{"formula": "CsScPuBr6", "sg": "C2", "xc": "r2SCAN+rVV10", "electron effective mass m* [m_e]": 13.00}
{"formula": "BaSrLaNbO6", "sg": "Cm", "xc": "HISS", "remark": "doubtful", "electron effective mass m* [m_e]": 0.90}
{"formula": "FrFe(SeO4)2", "sg": "R-3", "xc": "r2SCAN+U", "electron effective mass m* [m_e]": 14.00}
{"formula": "monoclinic C₂H₆N₄Se₂", "sg": "#14", "case": "under 1.5 GPa", "xc": "r2SCAN+D3(BJ)", "electron effective mass m* [m_e]": 2.79}